| crystal | symmetry | case | method | remark | result |
|---|---|---|---|---|---|
| MoSTe | Cm | uniaxial strain ε = -3% along [010] | rVV10 | - | lowest q = 0 optical phonon frequency ν$_{opt}$ (minus sign if imaginary) 75.50 1/cm |
| CaHfTiIr2 | I-4m2 | - | r2SCAN meta-GGA | - | average atomic basin volume of calcium from Bader analysis 14.0 Å3; average atomic basin volume of hafnium from Bader analysis 15.2 Å3; average atomic basin volume of titanium from Bader analysis 11.4 Å3; average atomic basin volume of iridium from Bader analysis 31.4 Å3 |
| K$_{4}$Nb$_{2}$S$_{11}$ | Pca2$_{1}$ | - | revTPSS | - | heat of formation -0.96 eV atom⁻¹ |
| IrCuAl4 | I422 | - | MS-PBEl | - | theoretical energy gap 0.00 eV |
| R-3m Sb2Te3(0001) on I4/mmm Rb2HgO2(110) | - | - | r2SCAN+rVV10 with HSE06 band edges | - | VBM of Sb$_{2}$Te$_{3}$ relative to Rb$_{2}$HgO$_{2}$ 0.764 eV; CBM of Sb$_{2}$Te$_{3}$ relative to Rb$_{2}$HgO$_{2}$ -2.42 eV |
| GaAlO3 | Pna21 | Cr on Ga's site, site 4a at 0.18 0.15 0, in the growth that favours it most | r2SCAN with HSE06 band edges | - | formation energy in the +3 charge state with the Fermi level at the valence band maximum -2.85 eV; formation energy in the +2 charge state with the Fermi level at the valence band maximum -2.29 eV; formation energy in the +1 charge state with the Fermi level at the valence band maximum -1.14 eV; formation energy in the 0 charge state with the Fermi level at the valence band maximum 1.46 eV; formation energy in the -1 charge state with the Fermi level at the valence band maximum 5.98 eV |
| Ag$_{2}$InAlSe$_{4}$ | I$\bar{4}$ | - | r2SCAN meta-GGA | - | bulk modulus K 54 GPa |
| Na$_{3}$RuO$_{4}$ | C2/m | - | HSE06 hybrid DFT | - | theoretical energy gap 2.61 eV |
| C14H24F4N4Ti | P-1 | - | r2SCAN+rVV10 | - | Ti-site V$_{zz}$ 5.10 ×10²¹ V/m²; asymmetry parameter η of the Ti EFG tensor 0.21; magnitude of C$_{Q}$(Ti) 30.4 MHz; frequency of the uppermost Ti NQR line 6.50 MHz |
| MgZn$_{6}$S$_{3}$Te$_{4}$ | Cm | iodine-for-tellurium substitution (I$_{\mathrm{Te}}$) (site 3 of 4), 1 in every 12 substituted | r2SCAN meta-GGA | doubtful | substitution energy 1.28 eV |
| Ta3MoN2 | P3m1 | +1.5% biaxial strain in the (0001) plane | rMS-RPBEl | - | average volume per atom 13.3 Å3/atom |
| RbTlUO$_{4}$ | I4mm | - | r2SCAN meta-GGA | - | distance to the convex hull 7 meV/atom; cohesive energy (E$_{coh}$) 5.37 eV atom⁻¹; mass density 7.32 g cm⁻³; formation energy E$_{f}$ calculated with spin–orbit coupling (SOC) -2.561 eV atom⁻¹ |
| Ba$_{4}$Ta$_{2}$O$_{9}$(0001)/Cu$_{2}$O(111) heterojunction | - | - | r2SCAN+rVV10 with HSE06 band edges | - | VBM of Ba$_{4}$Ta$_{2}$O$_{9}$ relative to Cu$_{2}$O -1.74 eV; CBM of Ba$_{4}$Ta$_{2}$O$_{9}$ relative to Cu$_{2}$O 1.91 eV |
| NiGe | C2/m | - | DFT (PBEsol) | - | DOS within ~0.2 eV of E$_{F}$ 0.396 states/eV per atom; average Fermi velocity 5.447 10⁵ m/s; relative energy vs. the P213 polymorph -12.06 meV/atom |
| Ag2GaAlTe4 | I-4 | V on Ga's site | r2SCAN+rVV10 with HSE06 band edges | - | (+/0) donor level above the valence band 0.02 eV; (+/0) donor level below the conduction band 1.62 eV; (0/−) acceptor level above the valence band 1.24 eV; (0/−) acceptor level below the conduction band 0.40 eV |
| ZrMo$_{6}$P$_{4}$ | P$\bar{6}$m2 | - | DFT (PBEsol) | - | average volume per atom 14.6 Å3/atom |
| PdPt$_{6}$Ge | Fmmm | - | r2SCAN meta-GGA | elastically unstable | elastic tensor component C$_{11}$ 393 GPa; elastic tensor component C$_{12}$ 195 GPa; elastic tensor component C$_{13}$ 187 GPa; elastic tensor component C$_{22}$ 272 GPa; elastic tensor component C$_{23}$ 238 GPa; elastic tensor component C$_{33}$ 235 GPa |
| Bi$_{3}$InSe$_{6}$ | R3m | - | r2SCAN+rVV10 and r2SCAN | - | strongest IR peak position 87 1/cm; intensity of the strongest IR band 1588 km/mol; total IR intensity 4163 km/mol; wavenumber of the highest-lying longitudinal polar phonon 193 1/cm |
| Sr$_{16}$Ru$_{15}$O$_{48}$ | P$\bar{1}$ | 99Ru Mössbauer spectrum | r2SCAN meta-GGA | - | average isomer shift relative to Ru metal -0.26 mm/s |
| Na2ZnSiS2Se2 | Fmm2 | +2.4% biaxial strain in the (010) plane | WC | - | average volume per atom 24.9 Å3/atom |
| Y$_{8}$Zn$_{2}$In | C2/m | - | r2SCAN meta-GGA | - | bulk modulus K 49 GPa |
| bcc Ta | - | dilute Ag impurity | r2SCAN meta-GGA | it replaces Ta | enthalpy of solution from the pure element 0.82 eV; solution energy E$_{sol}$ at solute saturation 0.82 eV; solute relaxation volume -1.4 Å³ per solute atom; strongest solute–vacancy binding energy among neighboring sites 0.34 eV |
| SrGaGe | P6$_{3}$/mmc | - | r2SCAN meta-GGA | - | dω/dP of the highest-frequency phonon 5.7 cm-1/GPa; mode Grüneisen parameter of the highest-frequency phonon 1.15; γ$_{min}$ for phonon modes with ω ≥ 50 cm-1 -0.1; bulk modulus B 49 GPa |
| La$_{2}$NIBr$_{2}$ | C2/m | - | r2SCAN+rVV10 | - | distance to the convex hull 49 meV/atom; cohesive energy (E$_{coh}$) 5.01 eV atom⁻¹; mass density 5.36 g cm⁻³; formation energy E$_{f}$ calculated with spin–orbit coupling (SOC) -2.064 eV atom⁻¹ |